Calculated properties

r²SCAN+rVV10 predicts that Tl$_{2}$BeSiTe$_{4}$ (space group No. 121) has a lowest optical vibration of 19 cm⁻¹, a highest vibration at Γ, with the longitudinal shift of 444 cm⁻¹ and a frequency of Tl in step with its own copies of 44 cm⁻¹.